Computed values

NiGe2P3 (Cm) by SCAN → cell volume (Z = 4) 443.4 Å³, volume per atom 18.47 Å³
Sr<sub>2</sub>La<sub>2</sub>O<sub>5</sub> (R-3m, no. 166) by r2SCAN meta-GGA → unit cell volume (hexagonal axes) 459.5 Å³, number of formula units Z 3
CuMnPtO<sub>6</sub> (C2/c, no. 15) by r²SCAN+U → unit cell volume (36 atoms) 367.6 Å³
TiRuRhSn (F-43m, no. 216) by PET-MAD-S 1.6 (machine-learned potential) → unit cell volume 247.2 Å³, number of formula units Z 4, volume per atom 15.45 Å³
AuRhO2 (R-3m) by DFT (PBEsol) → volume of the unit cell (hexagonal axes, Z = 3) 150.0 Å³, volume per atom 12.50 Å³
Rb<sub>3</sub>Mn<sub>2</sub>I<sub>2</sub>Br<sub>5</sub> (I4/mmm, no. 139) by r²SCAN+U+rVV10 → cell volume V 812.2 Å³, number of atoms in the cell 24
Zr<sub>2</sub>Se (P4/nmm, no. 129) by r2SCAN meta-GGA → unit cell volume 129.6 Å³, number of formula units Z 2, volume per atom 21.60 Å³
BaAgBiTe<sub>3</sub> (P2<sub>1</sub>/m, no. 11) by DFT (PBEsol) → cell volume 399.3 Å³, number of atoms in the cell 12
PrNiAs<sub>2</sub> (P2<sub>1</sub>/m, no. 11) by DFT (PBEsol) → cell volume 153.8 Å³, number of atoms in the cell 8
MoRu<sub>4</sub>Ni<sub>3</sub> (Pmm2, no. 25) by DFT (PBEsol) → cell volume 100.5 Å³, number of formula units Z 1
RuWO<sub>4</sub> (P2/c, no. 13) by r²SCAN+rVV10 → unit-cell volume (12 atoms) 128.9 Å³, volume per atom 10.74 Å³
Pb<sub>2</sub>CaCl<sub>6</sub> (I4/mmm, no. 139) by PET-MAD-S 1.6 (machine-learned potential) → volume of the conventional unit cell 534.0 Å³, number of formula units Z 2